Simulation summary

Q: What does rev-vdW-DF2 give for 1T''-NbTe2?
A: The cell volume (18 atoms) is 472.1 Å³ and the volume per atom is 26.23 Å³.

Task: estimate the DFT (LDA) result for monoclinic CKN (space group Cc, #9).
Answer: volume of the conventional unit cell (Z = 4) 247.2 Å³

Q: What does CHGNet 0.3.0 (machine-learned potential) give for orthorhombic C (space group Cmcm, #63)?
A: The unit cell volume is 149.9 Å³, the number of atoms in the cell is 24 and the volume per atom is 6.244 Å³.

Q: What does DFT-PBEsol give for trigonal HfN3Ti2 (space group P-3m1, #164)?
A: The cell volume V (6 atoms) is 60.20 Å³.

Q: What does PBE+D3 give for zinc-blende CdTe (space group F-43m, #216)?
A: The unit-cell volume (Z = 4) is 276.7 Å³.

Q: What does hybrid DFT (HSE06) give for rhombohedral Bi2P6Sn3 (space group R3m, #160)?
A: The unit-cell volume (hexagonal axes) is 738.9 Å³, the number of formula units Z is 3 and the volume per atom is 22.39 Å³.

Task: estimate the DFT (r2SCAN) result for EuCa6 (space group R-3).
Answer: cell volume (hexagonal axes, 21 atoms) 908.7 Å³

Task: estimate the DFT-PBEsol result for tetragonal Pt8Ru (space group I4/mmm, #139).
Answer: conventional cell volume (18 atoms) 266.9 Å³

Q: What does DFT (r2SCAN) give for orthorhombic Al7CaCu5 (space group Imm2, #44)?
A: The cell volume V is 381.7 Å³ and the number of formula units Z is 2.

Q: What does r2SCAN+rVV10 give for monoclinic Bi3La6SbSe2 (space group C2/m, #12)?
A: The conventional cell volume (24 atoms) is 799.0 Å³.

Task: estimate the PET-OMAD-S (machine-learned potential) result for monoclinic BaCaZn (space group C2/m, #12).
Answer: cell volume V (Z = 4) 443.0 Å³

Task: estimate the hybrid DFT (HSE06) result for orthorhombic As2BIn3P2 (space group Cmm2, #35).
Answer: unit-cell volume 362.2 Å³ and number of atoms in the cell 16

Task: estimate the PET-OMAD-S (machine-learned potential) result for B2 CoAl (space group Pm-3m).
Answer: conventional cell volume 22.47 Å³ and number of atoms in the cell 2

Q: What does MACE-MPA-0 (machine-learned potential) give for orthorhombic MgZn (space group Pmma, #51)?
A: The unit-cell volume is 71.48 Å³ and the number of formula units Z is 2.

Task: estimate the DFT (LDA) result for monoclinic Ge4PbSiSn2 (space group Pm, #6).
Answer: cell volume 212.1 Å³ and number of formula units Z 1

Task: estimate the DFT (r2SCAN) result for tetragonal LaNi4Si2 (space group I4/mcm, #140).
Answer: unit cell volume (28 atoms) 389.6 Å³